DFT results

Task: estimate the DD-r2SCANH with spin-orbit coupling result for K2Cd(N3)4 [I-4].
Answer: excess of the least direct gap over the band gap by DD-r2SCANH 0.00 eV

Q: What does DD-r2SCANH with spin-orbit coupling give for Rb3Lu3Te2S4 [P-3m1]?
A: The excess of the least direct gap over the band gap by DD-r2SCANH is 0.73 eV.

Task: estimate the DD-r2SCANH with spin-orbit coupling result for CsPO2S [P21/c].
Answer: excess of the least direct gap over the band gap by DD-r2SCANH 0.00 eV

Q: What does DD-r2SCANH with spin-orbit coupling give for monoclinic AlHfF$_7$ [#4]?
A: The excess of the least direct gap over the band gap by DD-r2SCANH is 0.00 eV.

Task: estimate the DD-r2SCANH with spin-orbit coupling result for SnF3 [R-3].
Answer: excess of the least direct gap over the band gap by DD-r2SCANH 0.27 eV

Q: What does DD-r2SCANH with spin-orbit coupling give for tetragonal MgSb$_2$O$_4$ [#135]?
A: The excess of the least direct gap over the band gap by DD-r2SCANH is 0.00 eV.

Q: What does DD-r2SCANH with spin-orbit coupling give for SrCa2I6 [P312]?
A: The excess of the least direct gap over the band gap by DD-r2SCANH is 0.35 eV.

Task: estimate the DD-r2SCANH with spin-orbit coupling result for Pb6SiO8 [F-43m].
Answer: excess of the least direct gap over the band gap by DD-r2SCANH 0.22 eV

Task: estimate the DD-r2SCANH with spin-orbit coupling result for monoclinic NaLiZnBr$_4$ [#7].
Answer: excess of the least direct gap over the band gap by DD-r2SCANH 0.00 eV

Q: What does DD-r2SCANH with spin-orbit coupling give for tetragonal Li$_4$UO$_5$ [#87]?
A: The excess of the least direct gap over the band gap by DD-r2SCANH is 0.11 eV.

Q: What does DD-r2SCANH with spin-orbit coupling give for hexagonal Ca$_2$CuZn$_2$As$_3$ [#194]?
A: The excess of the least direct gap over the band gap by DD-r2SCANH is 0.00 eV.

Q: What does DD-r2SCANH give for KB2H7 [P212121]?
A: The excess of the least direct gap over the band gap by DD-r2SCANH is 0.05 eV.

Task: estimate the DD-r2SCANH with spin-orbit coupling result for rhombohedral SeS$_2$ (selenium disulfide) [#166].
Answer: excess of the least direct gap over the band gap by DD-r2SCANH 0.25 eV

Q: What does DD-r2SCANH give for triclinic MgF$_2$·5H$_2$O [#2]?
A: The excess of the least direct gap over the band gap by DD-r2SCANH is 0.08 eV.

Q: What does DD-r2SCANH with spin-orbit coupling give for rhombohedral LaGaO3 [R-3c]?
A: The excess of the least direct gap over the band gap by DD-r2SCANH is 0.12 eV.

Task: estimate the DD-r2SCANH result for tetragonal Na$_4$TiS$_4$ [#121].
Answer: excess of the least direct gap over the band gap by DD-r2SCANH 0.11 eV

Q: What does DD-r2SCANH with spin-orbit coupling give for orthorhombic ordered Zr$_{0.75}$Ti$_{0.25}$O$_2$ [#42]?
A: The excess of the least direct gap over the band gap by DD-r2SCANH is 0.09 eV.

Task: estimate the DD-r2SCANH with spin-orbit coupling result for tetragonal K$_2$TeBr$_2$Cl$_4$ [#87].
Answer: excess of the least direct gap over the band gap by DD-r2SCANH 0.41 eV

Task: estimate the DD-r2SCANH with spin-orbit coupling result for chalcopyrite cadmium germanium phosphide.
Answer: excess of the least direct gap over the band gap by DD-r2SCANH 0.00 eV

Q: What does DD-r2SCANH with spin-orbit coupling give for rhombohedral SrHfF$_6$ [#166]?
A: The excess of the least direct gap over the band gap by DD-r2SCANH is 0.00 eV.

Task: estimate the DD-r2SCANH with spin-orbit coupling result for AsBrSr2 [#166].
Answer: excess of the least direct gap over the band gap by DD-r2SCANH 0.00 eV

Task: estimate the DD-r2SCANH with spin-orbit coupling result for orthorhombic RbAlSiTe$_4$ [#40].
Answer: excess of the least direct gap over the band gap by DD-r2SCANH 0.00 eV

Task: estimate the DD-r2SCANH with spin-orbit coupling result for orthorhombic ZrSe$_2$S [#62].
Answer: excess of the least direct gap over the band gap by DD-r2SCANH 0.18 eV

Q: What does DD-r2SCANH with spin-orbit coupling give for tetragonal AgAuAl$_2$Te$_4$ [#82]?
A: The excess of the least direct gap over the band gap by DD-r2SCANH is 0.00 eV.